First-principles data

1. Bi8Te3 [R-3m, No. 166]: BEEF-vdW volume of the unit cell (hexagonal axes, Z = 3) 1251 Å³
2. CuP2 (copper diphosphide) [Pna2_1, No. 33]: r2SCAN volume of the unit cell (12 atoms) 212.9 Å³
3. RbNa2H3 [Immm, No. 71]: r2SCAN0 volume of the unit cell 218.3 Å³, number of atoms in the cell 12
4. GdAu2 [Fddd, No. 70]: r2SCAN volume of the unit cell (Z = 8) 526.3 Å³
5. SbAl [Pmmn, No. 59]: PBE+rVV10L volume of the unit cell (Z = 2) 96.27 Å³, volume per atom 24.07 Å³
6. Bi3NbO7 [C2221]: MACE-MPA-0 (machine-learned potential) volume of the unit cell (44 atoms) 678.1 Å³
7. SnGe9 [I-4m2, No. 119]: r2SCAN+rVV10 volume of the unit cell 474.5 Å³, number of formula units Z 2, volume per atom 23.73 Å³
8. SnSb2Se2Te2 [R3m, No. 160]: rev-vdW-DF2 volume of the unit cell (hexagonal axes, 21 atoms) 625.5 Å³
9. ordered Ga0.25Al0.75As [P-43m, No. 215]: HSEsol volume of the unit cell (8 atoms) 179.8 Å³
10. Cu3MoO6 [Pa-3, No. 205]: r2SCAN+U volume of the unit cell (80 atoms) 936.8 Å³
11. TaNiIr [Pnma, No. 62]: r2SCAN volume of the unit cell (12 atoms) 171.6 Å³, volume per atom 14.30 Å³
12. Y15HfO24 [C2, No. 5]: r2SCAN volume of the unit cell 1184 Å³, number of atoms in the cell 80
13. Y2AuZnSi2 [P-6m2, No. 187]: HSEsol volume of the unit cell 118.3 Å³, number of atoms in the cell 6
14. RuZr5N5 [C2/m]: PBEsol volume of the unit cell 275.1 Å³, number of atoms in the cell 22
15. Sr4MgTe5 [R-3m, No. 166]: GAM volume of the unit cell (hexagonal axes) 1120 Å³, number of atoms in the cell 30
16. PdPt3 [I4/mmm, No. 139]: HSE06 volume of the unit cell 120.1 Å³, number of atoms in the cell 8